DFT results

We ran r²SCAN on Au4Ga3 in I4/mmm and found that its density of electronic states at εF is 0.21 per eV per atom. When PdPtAg2 in R3m is calculated with r²SCAN, the density of electronic states at εF is 0.42 per eV per atom.